According to r2SCAN+rVV10, La3ThAs4 (space group Cmmm) has a work of adhesion to Al(111) by r2SCAN+rVV10 of 1.17 J/m² and a wetting ratio with Al(111) by r2SCAN+rVV10 of 0.532.